Calculated properties

r2SCAN+U predicts that RbFeTi3O8 [Cm, no. 8] has a cell volume V (Z = 2) of 310.7 Å³.
rev-vdW-DF2 gives ordered TiVS0.5Se3.5 [P3m1, no. 156] a cell volume V (12 atoms) of 247.6 Å³ and a volume per atom of 20.64 Å³.
DFT-HSE06 gives ZnNiO2 [Pmmm] a cell volume V of 37.70 Å³ and a number of formula units Z of 1.
DFT-r2SCAN predicts that Ag2CdPb [Fm-3m] has a cell volume V of 343.9 Å³, a number of formula units Z of 4 and a volume per atom of 21.49 Å³.
DFT-r2SCAN predicts that ScRu2Ge [Fm-3m, no. 225] has a cell volume V of 234.2 Å³, a number of atoms in the cell of 16 and a volume per atom of 14.64 Å³.
DFT-PBE predicts that BaSO4 [P21/m] has a cell volume V (12 atoms) of 183.2 Å³.
DFT-r2SCAN predicts that Ba2Ge [Fm-3m] has a cell volume V (12 atoms) of 514.1 Å³.
DFT-r2SCAN predicts that Ta3SiC2 [P63/mmc, no. 194] has a cell volume V (12 atoms) of 153.5 Å³.
DFT-r2SCAN gives face-centered cubic Ni a cell volume V (4 atoms) of 42.14 Å³.
optPBE-vdW gives In5PSb4 [I-4] a cell volume V (20 atoms) of 692.7 Å³.
r2SCAN+U predicts that Ni15O16 [R-3m] has a cell volume V (hexagonal axes, 93 atoms) of 884.4 Å³.
EAM (force field) predicts that PdPt2Ni5 [Cmmm, no. 65] has a cell volume V (Z = 2) of 193.9 Å³.
PET-OMat-S (machine-learned potential) predicts that Al4NP3 [Cm, no. 8] has a cell volume V of 284.9 Å³ and a number of formula units Z of 2.
HSE03 gives Hf2TiRuN4 [P2/m] a cell volume V of 84.76 Å³, a number of formula units Z of 1 and a volume per atom of 10.59 Å³.
SevenNet-0 (machine-learned potential) predicts that Ta2TiNb12 [I4/m, no. 87] has a cell volume V (Z = 2) of 546.4 Å³.
optB86b-vdW predicts that WMoSe4 [P-3m1, no. 164] has a cell volume V of 246.6 Å³ and a number of formula units Z of 2.